When Ti3Cu2 (I4/mmm, tetragonal) is calculated with PET-MAD-S 1.6 (machine-learned potential), the volume of the unit cell (Z = 2) is 148.0 Å³.
When Si4Ge3Sn (P3m1, trigonal) is calculated with TM, the unit cell volume (8 atoms) is 178.3 Å³.
When SrFe2SiO5 (P-1, triclinic) is calculated with r2SCAN+U, the volume of the unit cell (Z = 8) is 918.0 Å³.
We ran r2SCAN+rVV10 on CsC7P (C2/m, monoclinic) and found that its unit cell volume is 537.5 Å³, its number of formula units Z is 4 and its volume per atom is 14.93 Å³.
When TaRhNi2 (P4/mmm, tetragonal) is calculated with r2SCAN+rVV10, the unit cell volume is 51.00 Å³ and the number of atoms in the cell is 4.
We ran PBE on TaSTe (F-43m, cubic) and found that its unit cell volume (48 atoms) is 1202 Å³.
When ScHfBi (I4/mmm, tetragonal) is calculated with r2SCAN, the volume of the conventional unit cell (12 atoms) is 286.1 Å³.
When YAgAl (P-62m, hexagonal) is calculated with PBEsol, the conventional cell volume is 185.8 Å³, the number of atoms in the cell is 9 and the volume per atom is 20.65 Å³.
We ran r2SCAN+U+rVV10 on TlFeCl4 (Cm) and found that its unit-cell volume is 640.8 Å³ and its number of atoms in the cell is 24.
We ran r2SCAN on Li2B3ON3 (Pmm2, orthorhombic) and found that its unit cell volume is 56.97 Å³ and its number of formula units Z is 1.
We ran SevenNet-l3i5 (machine-learned potential) on PtAuIn2Ge2 (R-3m) and found that its unit cell volume (hexagonal axes) is 399.8 Å³ and its number of atoms in the cell is 18.
When Cd3In2S6 (R3) is calculated with r2SCAN+rVV10, the cell volume V (hexagonal axes, Z = 3) is 847.4 Å³.
We ran TM on LiTiPtGa (F-43m, cubic) and found that its cell volume V is 222.9 Å³ and its number of formula units Z is 4.
We ran MACE-MPA-0 (machine-learned potential) on In2HfSiO7 (Cm, monoclinic) and found that its conventional cell volume (22 atoms) is 309.7 Å³ and its volume per atom is 14.08 Å³.
We ran LDA on CsIrS2 (P63/mmc) and found that its unit cell volume is 167.6 Å³, its number of formula units Z is 2 and its volume per atom is 20.94 Å³.
We ran PET-OMat-S (machine-learned potential) on Pt9Al2Sn (P-3m1) and found that its unit cell volume is 187.4 Å³, its number of formula units Z is 1 and its volume per atom is 15.61 Å³.
When B1 GaN is calculated with LDA, the cell volume is 74.49 Å³, the number of atoms in the cell is 8 and the volume per atom is 9.311 Å³.
We ran PBE on YGaO3 (R-3c, rhombohedral) and found that its volume of the unit cell (hexagonal axes, Z = 6) is 340.9 Å³.
When In3Al3As2Sb4 (P3m1, trigonal) is calculated with PBEsol, the cell volume V is 355.9 Å³, the number of formula units Z is 1 and the volume per atom is 29.66 Å³.
When In3GaP2As2 (P3m1) is calculated with mBEEF, the unit-cell volume (8 atoms) is 207.0 Å³.
When TlPbI3 (Cmcm) is calculated with BLYP, the volume of the conventional unit cell is 967.4 Å³, the number of atoms in the cell is 20 and the volume per atom is 48.37 Å³.
When AlGe4 (Pmm2, orthorhombic) is calculated with r2SCAN, the volume of the unit cell (25 atoms) is 563.8 Å³.
When Cd4SeTe3 (P-4m2, tetragonal) is calculated with PBEsol (remark: doubtful), the unit cell volume (8 atoms) is 261.2 Å³ and the volume per atom is 32.65 Å³.
We ran PBE on Al2Sn (I4/mmm, tetragonal) and found that its conventional cell volume (6 atoms) is 124.7 Å³ and its volume per atom is 20.78 Å³.
When L12 ScGa3 (Pm-3m, cubic) is calculated with r2SCAN, the cell volume V is 67.67 Å³ and the number of formula units Z is 1.
When BiRuLa2O6 (R3, rhombohedral) is calculated with PBE (remark: doubtful: the cell's symmetry or starting geometry may have kept it from a lower structure), the unit cell volume (hexagonal axes) is 456.8 Å³ and the number of atoms in the cell is 30.
We ran PBE+D3(BJ) on InB5N4P2 (P3m1, trigonal) and found that its cell volume V (12 atoms) is 136.9 Å³.
We ran WC on In4AlP4Sb (Imm2, orthorhombic) and found that its unit cell volume is 527.7 Å³, its number of formula units Z is 2 and its volume per atom is 26.39 Å³.
We ran r2SCAN on Ir4PtGa5 (P4/mmm, tetragonal) and found that its unit-cell volume is 140.8 Å³ and its number of formula units Z is 1.
When Ca2La3Ge5 (Pnma, orthorhombic) is calculated with r2SCAN, the conventional cell volume is 1042 Å³ and the number of atoms in the cell is 40.
When Pb4S3Se (Imma, orthorhombic) is calculated with PBEsol, the unit cell volume is 842.5 Å³, the number of formula units Z is 4 and the volume per atom is 26.33 Å³.
We ran HSE06 on Zr2Mo (P-3m1, trigonal) and found that its unit cell volume is 119.4 Å³ and its number of formula units Z is 2.